Simulation summary

When rhombohedral ordered In0.75Ga0.25P0.25Sb0.75 [R3m] (at 1 GPa) is calculated with r²SCAN, the min. optical phonon freq. at Γ (imag. as negative) is 29.13 1/cm. We ran GGA-PBEsol on orthorhombic AgPtY2 [Amm2] and found that its min. optical phonon freq. at Γ (imag. as negative) is 79.55 1/cm, its electron-phonon mass enhancement parameter λ is 0.274 and its electronic mean free path ℓ at 300 K is 8.342 nm. We ran Stillinger-Weber (force field) on orthorhombic ordered ZnS0.25Se0.5Te0.25 [Pmm2] (+2.4% shear strain between [100] and [010]) and found that its min. optical phonon freq. at Γ (imag. as negative) is 68.59 1/cm. We ran GGA-PBEsol on orthorhombic In2O12W3 [Pbcn] (-1.5% biaxial strain in the (001) plane) and found that its min. optical phonon freq. at Γ (imag. as negative) is -26.42 1/cm. We ran r²SCAN on rhombohedral Mo4V [R-3m] and found that its min. optical phonon freq. at Γ (imag. as negative) is 212.8 1/cm. We ran HSE06 on tetragonal Au2Ge2Y [I4/mmm] (on the lattice of YPd2Ge2) and found that its min. optical phonon freq. at Γ (imag. as negative) is 25.79 1/cm. When wurtzite GaN [P63mc] is calculated with GFN1-xTB (tight binding), the min. optical phonon freq. at Γ (imag. as negative) is 97.18 1/cm. When orthorhombic ordered Ga0.75Al0.25As0.25Sb0.75 [Pmm2] is calculated with r²SCAN, the min. optical phonon freq. at Γ (imag. as negative) is 57.15 1/cm. We ran r²SCAN on tetragonal Au4Pd3 [I4/mmm] and found that its min. optical phonon freq. at Γ (imag. as negative) is 38.86 1/cm. We ran PET-MAD-S 1.6 (machine-learned potential) on trigonal H6LiNa2Rh [P-3m1] (+1.6% biaxial strain in the (0001) plane) and found that its min. optical phonon freq. at Γ (imag. as negative) is -176.7 1/cm. We ran PET-MAD-S 1.6 (machine-learned potential) on cubic RuTiV2 [F-43m] (at 6 GPa) and found that its min. optical phonon freq. at Γ (imag. as negative) is 227.0 1/cm. We ran HSE06 on orthorhombic ordered Zn0.5Hg0.5S [Pmn21] (-1.5% biaxial strain in the (001) plane) and found that its min. optical phonon freq. at Γ (imag. as negative) is 20.19 1/cm. We ran r²SCAN on monoclinic ordered Sr2AsCl0.5Br0.5 [P2/m] (-1% biaxial strain in the (100) plane) and found that its min. optical phonon freq. at Γ (imag. as negative) is 55.78 1/cm, its direction-averaged optical dielectric constant is 5.078 and its directionally averaged long-wavelength refractive index is 2.253. We ran MACE-MPA-0+D3(BJ) (machine-learned potential) on trigonal AgAlS2 [P3m1] and found that its min. optical phonon freq. at Γ (imag. as negative) is 41.88 1/cm. When tetragonal ordered Cd0.8Hg0.2Se0.2Te0.8 [I-4m2] is calculated with SOGGA, the min. optical phonon freq. at Γ (imag. as negative) is 21.95 1/cm. We ran GGA-PBEsol on Rb2SrCdCl6 [Fm-3m] (on the lattice of Cs2SrCdCl6) and found that its min. optical phonon freq. at Γ (imag. as negative) is -54.55 1/cm, its direction-averaged optical dielectric constant is 2.815, its directionally averaged long-wavelength refractive index is 1.678 and its linear birefringence (e-ray index minus o-ray index) is 0.000.